r²SCAN + spin-orbit coupling gives NdAuGe (P63mc) (remark: The undoped crystal's own electrons and holes change the coefficient by 10 μV/K or more up to 10²⁰ per cm³ at 300 K, up to 10²¹ at 600 K and up to 10²¹ at 900 K, and the second set's often at heavier doping and lower temperature too. Those values, of which some even have their sign reversed, hang on the overlap, and on giving electrons and holes the same relaxation time. r2SCAN can close a real gap) a Seebeck coefficient along a at zero doping and T = 300 K of -6 μV/K, a Seebeck coefficient along a at zero doping and T = 600 K of -4 μV/K, a Seebeck coefficient along a at zero doping and T = 900 K of 0 μV/K, an undoped thermopower at room temperature with ∇T along c of -28 μV/K, an undoped thermopower at 600 K with ∇T along c of -57 μV/K and an undoped thermopower at 900 K with ∇T along c of -78 μV/K.